Computed values

Q: What does r2SCAN with HSE06 band edges give for a native O interstitial in cuprite-type Ag2O?
A: The unpaired electrons (charge +1) is 1, the unpaired electrons (charge 0) is 0.00 and the unpaired electrons (charge -1) is 1.

Q: What does r2SCAN with HSE06 band edges give for La on the W site in orthorhombic La2WO6 in Pmn2_1 (Wyckoff position 2a (0, 0.25, 0.52))?
A: The unpaired electrons (charge 0) is 1, the unpaired electrons (charge -1) is 0.00 and the unpaired electrons (charge -3) is 0.00.

Task: estimate the r2SCAN with HSE06 band edges result for Cu on the Zn site in kesterite Cu2ZnSnS4.
Answer: unpaired electrons (charge 0) 1 and unpaired electrons (charge -1) 0.00

Q: What does r2SCAN with HSE06 band edges give for an Ag-on-Sn substitution in rutile SnO2?
A: The unpaired electrons (charge +1) is 0.00, the unpaired electrons (charge 0) is 1 and the unpaired electrons (charge -1) is 2.

Task: estimate the r2SCAN with HSE06 band edges result for a F-on-Se substitution in monoclinic YScO2Se in P2_1/m.
Answer: unpaired electrons (charge +1) 0.00, unpaired electrons (charge 0) 1 and unpaired electrons (charge -1) 0.00

Q: What does r2SCAN with HSE06 band edges give for an O vacancy in Rh2O3(II)-type Al2O3 (4c position, (x, y, z) = (0, 0.95, 0.25)) (remark: further charges may be stable)?
A: The unpaired electrons (charge +2) is 0.00, the unpaired electrons (charge +1) is 1 and the unpaired electrons (charge 0) is 0.00.

Task: estimate the r2SCAN with HSE06 band edges result for a Co-on-Cu substitution in monoclinic Cu2CdGeSe2S2 in C2 (remark: further charges may be stable).
Answer: unpaired electrons (charge +1) 3 and unpaired electrons (charge 0) 2

Q: What does r2SCAN with HSE06 band edges give for a La-on-Sr substitution in rhombohedral SrC2O2N2 in R3c (remark: further charges may be stable)?
A: The unpaired electrons (charge +1) is 0.00 and the unpaired electrons (charge 0) is 1.

Task: estimate the r2SCAN with HSE06 band edges result for W on the N site in orthorhombic Sr3WN4 in Pmn2_1 (Wyckoff 4b, (x, y, z) = (0.2, 0.69, 0.55)) (remark: further charges may be stable).
Answer: unpaired electrons (charge +2) 1, unpaired electrons (charge 0) 1 and unpaired electrons (charge -2) 1

Q: What does r2SCAN with HSE06 band edges give for N on S's site in MgHgZn2S4 in I-42m (remark: further charges may be stable)?
A: The unpaired electrons (charge +3) is 2, the unpaired electrons (charge +1) is 0.00 and the unpaired electrons (charge -1) is 0.00.

Task: estimate the r2SCAN with HSE06 band edges result for a Si-on-Sb substitution in orthorhombic SbO(AsO4) in P2_12_12_1.
Answer: unpaired electrons (charge +1) 0.00, unpaired electrons (charge 0) 1 and unpaired electrons (charge -1) 0.00

Q: What does r2SCAN with HSE06 band edges give for a F-on-Se substitution in orthorhombic CuBSe2 in Pna2_1 (Wyckoff position 4a (0.11, 0.14, 0.61))?
A: The unpaired electrons (charge +1) is 0.00, the unpaired electrons (charge -1) is 0.00 and the unpaired electrons (charge -2) is 1.

Task: estimate the r2SCAN+rVV10 with HSE06 band edges result for an As-on-Se substitution in tetragonal BiAl2Se4 in P4/nnc (remark: further charges may be stable).
Answer: unpaired electrons (charge +1) 0.00, unpaired electrons (charge 0) 1 and unpaired electrons (charge -1) 0.00

Task: estimate the r2SCAN with HSE06 band edges result for Al on Ti's site in Pb4ZrTi3O12 in I4mm (site 4b at 0 0.5 0.27) (remark: further charges may be stable).
Answer: unpaired electrons (charge 0) 1 and unpaired electrons (charge -1) 0.00

Task: estimate the r2SCAN+rVV10 with HSE06 band edges result for Cd on the In site in monoclinic AgCdInSe3 in Cm (remark: further charges may be stable).
Answer: unpaired electrons (charge 0) 1 and unpaired electrons (charge -1) 0.00

Task: estimate the r2SCAN with HSE06 band edges result for a Li-on-Ca substitution in monoclinic Ca5SeS4 in C2/m (atomic position 4i: 0.4, 0, 0.6) (remark: further charges may be stable).
Answer: unpaired electrons (charge 0) 1 and unpaired electrons (charge -1) 0.00

Q: What does r2SCAN+rVV10 with HSE06 band edges give for a vanadium-on-Zr substitution in perovskite BaZrS3?
A: The unpaired electrons (charge +1) is 0.00, the unpaired electrons (charge 0) is 1, the unpaired electrons (charge -1) is 2 and the unpaired electrons (charge -2) is 3.